Calculated properties

Task: estimate the r²SCAN result for Ag3Y2La3 (space group Immm, orthorhombic).
Answer: La 5d projected DOS at the Fermi level (states/eV per La atom) 1.37, La 4f projected DOS at the Fermi level (states/eV per La atom) 0.12, Y 4d projected DOS at the Fermi level (states/eV per Y atom) 1.14 and Ag 4d projected DOS at the Fermi level (states/eV per Ag atom) 0.079